DFT results

formula; space group; method; result
orthorhombic Mg3NiO4; #65; r2SCAN+U; maximum sphere-projected spin moment 1.69 Bohr magnetons
monoclinic BaPdPuS3; #11; DFT-r2SCAN; maximum sphere-projected spin moment 4.28 Bohr magnetons
monoclinic Gd3MnI3; #11; r2SCAN+rVV10; maximum sphere-projected spin moment 7.43 Bohr magnetons
K3Ce2ThS6; C2/m; r2SCAN+rVV10; maximum sphere-projected spin moment 1.10 Bohr magnetons
tetragonal LiMnInCl6; #102; r2SCAN+U; "maximum sphere-projected spin moment 4.49 Bohr magnetons; energy by which the best altermagnetic configuration is favored over the best non-altermagnetic one -1.0 meV per magnetic atom"
tetragonal Hg2PdF6; #136; DFT-r2SCAN; "maximum sphere-projected spin moment 1.40 Bohr magnetons; energy by which the best altermagnetic configuration is favored over the best non-altermagnetic one -7.6 meV per magnetic atom"
FeInF5; Immm; r2SCAN+U; maximum sphere-projected spin moment 3.37 Bohr magnetons
beta-TiCl3; -; r2SCAN+U+rVV10; "maximum sphere-projected spin moment 0.73 Bohr magnetons; avg. spin splitting (VBM − 1 eV to VBM) 0.006 eV; average spin splitting in the lowest 1 eV of unoccupied states 0.006 eV; energy by which the best altermagnetic configuration is favored over the best non-altermagnetic one -0.1 meV per magnetic atom"
tetragonal BaLaCo4P4; #123; DFT-r2SCAN; maximum sphere-projected spin moment 0.69 Bohr magnetons
Fe3B4; Immm; DFT-r2SCAN; maximum sphere-projected spin moment 1.82 Bohr magnetons
triclinic K3Tl2US6; #2; r2SCAN+rVV10; maximum sphere-projected spin moment 0.64 Bohr magnetons
monoclinic NaMoF4; #14; r2SCAN+U; "maximum sphere-projected spin moment 1.68 Bohr magnetons; energy by which the best altermagnetic configuration is favored over the best non-altermagnetic one -0.9 meV per magnetic atom"